Computed values

the CaLa₂Sb₂(001) surface (space group I4/mmm) was studied in r²SCAN+rVV10, where its surface energy equals 0.8 J/m2.
the Bi₂OSr₃(150) surface (space group Cmcm) was studied in DFT (r2SCAN), where its surface energy equals 0.5 J/m2.
Within DFT (r2SCAN), the C₂HfSc₃Sn₂(112̄0) surface (space group P3m1) (5.0 Å thick) is found to have a surface energy of 1.8 J/m2.
Within DFT (r2SCAN), the (10-1) surface of B2S3 (space group C2) is found to have a surface energy of 0.3 J/m2.
Within r²SCAN+rVV10, the Cu₃Mg₂Rh(011̄5) surface (space group R3̄m) is found to have a surface energy of 1.7 J/m2.
Within r²SCAN+rVV10, the pyrochlore Lu₂O₇Sn₂(111) surface is found to have a surface energy of 1.5 J/m2.
Within DFT (r2SCAN), the (110) surface of CaGa2O4 (space group Pna21) is found to have a surface energy of 0.9 J/m2.
Within DFT (PBEsol), the Al₂Cu(010) surface (space group P2₁/m) (9.7 Å thick) is found to have a surface energy of 1.1 J/m2.
the BaInPdPtTl(100) surface (space group P4/nmm) was studied in DFT (r2SCAN), where its surface energy equals 0.7 J/m2.
The (100) surface of cubic Laves phase YCo2 (space group Fd-3m) (ending in half a plane of Y over 2 Co) was studied in DFT (r2SCAN), where its surface energy equals 1.6 J/m2.
the Ba₂BeP₂(100) surface (space group Ibam) was studied in DFT (r2SCAN), where its surface energy equals 0.5 J/m2.
Within DFT (r2SCAN), the GaMg₂(101̄2) surface (space group P6̄2c) (remark: perhaps lowered by a distortion) is found to have a surface energy of 0.8 J/m2.